BiRuTe (P21/c), at 300 K; DFT (r2SCAN); lattice thermal conductivity along the a axis within a single 100 nm grain: 4.9 W/m-K; b-axis lattice thermal conductivity of a single 100 nm grain: 5.3 W/m-K; grain-interior phonon thermal conductivity parallel to c at 100 nm grain size: 5.1 W/m-K
Ni4CaO8 (#166), -1% axial strain in the [0001] direction; PBEsol+SOC; magnetic moment per atom: 0.1 μB per atom
Cu2BaSi (#166); DFT (r2SCAN); bulk modulus B: 64 GPa
SnCs2Se2S (#12); r2SCAN+rVV10; NN Sn–Se separation: 2.47 Å; NN Sn–S separation: 2.49 Å; NN Cs–Se separation: 3.47 Å
B2 strontium sulfide, n-type conduction; r2SCAN with spin–orbit coupling; peak thermoelectric power factor per relaxation time at 300 K: 10 ×10¹⁰ W/(m K² s); peak thermoelectric power factor per relaxation time at 600 K: 36 ×10¹⁰ W/(m K² s); peak thermoelectric power factor per relaxation time at 900 K: 69 ×10¹⁰ W/(m K² s)
C4H8N2OS (#14); r2SCAN+rVV10; bulk modulus B: 14 GPa
cobalt monoboride (#62), dilute Zn impurity; DFT (r2SCAN); dissolution energy of zinc: 1.38 eV; solution energy of Zn at the solubility limit: 1.38 eV; change in supercell volume due to one Zn atom: 3.7 Å3
PtSrGeO6 (#163); r2SCAN shifted to the HSE06 gap; n⊥c (λ = 589 nm): 1.48; RI at 589 nm (along c): 1.53
pyrite-type SiP2 (Pa-3), electrons; HSE06 with spin–orbit coupling; peak thermoelectric power factor per relaxation time at 300 K: 3.8 ×10¹⁰ W/(m K² s); peak thermoelectric power factor per relaxation time at 600 K: 11 ×10¹⁰ W/(m K² s); peak thermoelectric power factor per relaxation time at 900 K: 16 ×10¹⁰ W/(m K² s)
FeCuO3 (#148); Meep, on r2SCAN+U with the gap of HSE06; polarization contrast ratio of the wire grid at a wavelength of 365 nm: 17.5 dB; optical transmittance of the wire grid at a wavelength of 365 nm: 67 %
ordered ZrS0.25Se1.5Te0.25 (#156); BEEF-vdW; calculated VBM–CBM gap: 0.0 eV
In2S3 (R-3c), S vacancy; DD-RSH-CAM; trap level Et − Ev (1+/2+): 1.55 eV; trap depth Ec − Et (1+/2+): 0.02 eV; trap level Et − Ev (0/1+): 1.57 eV; trap depth Ec − Et (0/1+): 0.00 eV
Fe4IrAl5 (P4/mmm), +1.6% biaxial strain in the (001) plane, other dimensions held; DFT (PBEsol); density of states within about 0.2 eV of the Fermi energy: 0.926 states/eV per atom; spin polarization near the Fermi level: -71.18 %; largest local magnetic moment (spin contribution): 0.772 Bohr magnetons; strain energy Es: 8.711 meV/atom; ⟨σ∥⟩ (tension positive): 6.751 GPa
TcBi3O7 (#4); DFT (r2SCAN); calculated band gap with SOC: 0.00 eV
Au2YSrGe2 (#164); DFT (r2SCAN); hyperbolic bandwidth: 0.05 eV; avg. Im ε_inter for λ from 800 to 2500 nm: 28
Al2Zn3Te6 (#146); HSEsol (remark: without LO-TO splitting); ω_max(Γ): 324 cm⁻¹
ZrCrAgS4 (#74), at T = 600 K; DFT (r2SCAN); 3rd-order/2nd-order force ratio in percent for thermal displacements with classical statistics: 28; Γ_4ph as a percentage of Γ_total for heat-carrying phonons: 20; coherences' conductivity κC as a percentage of total lattice thermal conductivity: 23
Y8BTe4Se3 (R-3m); r2SCAN+rVV10; mean atomic volume: 26 A^3/atom
Sc6BiS3 (#11), (001)-oriented surface, Sc termination above S; DFT (r2SCAN); work function: 3.0 eV
Sr3Ba5 (#25); DFT (r2SCAN); interstitial electron count per f.u.: 0.54
IrRuGe2 (#26); DFT (r2SCAN); Vzz at the Ru nucleus: 5.40 ×10²¹ V/m²; asymmetry parameter η of the Ru EFG tensor: 0.86; magnitude of e²qQ/h at the Ru site: 60.0 MHz; highest ν_NQR(Ru): 16.2 MHz
TeO2F2 (#123); r2SCAN+rVV10; electron effective mass for density of states calculations: 0.54 m0; conduction-band effective DOS at 300 K: 9.9e+18 cm⁻³; hole eff. mass: 1.2 m0; effective hole mass for density of states calculations: 3.0 m0; effective density of states at the valence band edge at 300 K: 1.3e+20 cm⁻³; energy separation between the two highest valence bands: 1.12 eV
Mg4InGa2 (R-3m); DFT (r2SCAN); avg. Bader charge (Mg): 1.47 e; avg. Bader charge (In): -1.10 e; avg. Bader charge (Ga): -2.38 e
HgCdGeO4 (Cmcm); r2SCAN shifted to the HSE06 gap; index of refraction along a at a wavelength of 589 nm: 2.04; index of refraction along b at a wavelength of 589 nm: 2.13; RI at 589 nm (along c): 2.22
CrLaGe3 (#194); DFT (r2SCAN); σ_abs/V for a small spherical nanoparticle in water at λ = 400–700 nm: 10 μm²/μm³; σ_abs/V for a small spherical nanoparticle in water at λ = 700–1350 nm: 3.4 μm²/μm³
YSi(010) (Cmcm)/Al2O3(01-12) (R-3c); r2SCAN+rVV10; closest atomic contact across the interface: 2.33 Å; interfacial dipole: -0.192 eV
amorphous Si-Ca-O (cation ratio Si:Ca = 75:25); r2SCAN+rVV10 (remark: a learned potential made the glass; this method failed its lab check; its conductivities tend to be low); κAF at 300 K: 0.836 W/m-K; thermal diffusivity coefficient at 300 K: 0.447 mm²/s
In2Sr3P4 (#58); r2SCAN with spin–orbit coupling (remark: The undoped crystal's own electrons and holes change the coefficient by 10 μV/K or more up to 10¹⁸ per cm³ at 900 K, and the second set's often at heavier doping and lower temperature too. Those values hang on the gap, and on giving electrons and holes the same relaxation time. r2SCAN usually makes a gap too narrow. HSE06 gives these bands a gap of 1.33 eV); undoped Seebeck coefficient at 600 K: -302 μV K⁻¹; undoped Seebeck coefficient at 900 K: -222 μV K⁻¹
DyNa3Cl6 (#14), Dy antisite on the Na site (Dy(Na)), on the 4e position, fractional coordinates 0.21, 0.09, 0.74; r2SCAN+rVV10 with HSE06 band edges; zero-phonon energy for hole capture at a centre of charge +1: 4.91 eV; average phonon energy ⟨ħω⟩ for hole trapping at a defect of charge +1: 22 meV; luminescence peak if a centre of charge +1 captures a hole radiatively: 3.38 eV
Zn3Pd2Sr (#191); DFT (r2SCAN); ħω_p: 6.07 eV; root mean square (RMS) electron velocity on the Fermi surface: 7.94 ×10⁵ m/s; interconnect figure of merit ρλ: 11.2 ×10⁻¹⁶ Ω m²; plasma frequency along the direction where it is lowest: 5.13 eV; maximum Drude plasma frequency: 7.60 eV; figure of merit ρλ along the optimal transport axis: 7.76 ×10⁻¹⁶ Ω m²
AgCu2Pd3 (#123); DFT (r2SCAN); energy of the highest-frequency phonon mode: 30 meV
HfZrRu2As2 (P-4m2); r2SCAN+SOC; E_form: -0.6 eV per atom